- Mg3RhCu [Cmcm]: r2SCAN unit cell volume 324.4 Å³, number of formula units Z 4
- In₃O₆Sc [R3]: SevenNet-0 (machine-learned potential) conventional cell volume (hexagonal axes, Z = 3) 389.2 Å³
- TiMoSe4 [P-3m1]: rev-vdW-DF2 unit-cell volume 124.0 Å³, number of formula units Z 1, volume per atom 20.66 Å³
- NiPSe₃ [R3̄]: r²SCAN+rVV10 unit cell volume (hexagonal axes) 642.3 Å³, number of atoms in the cell 30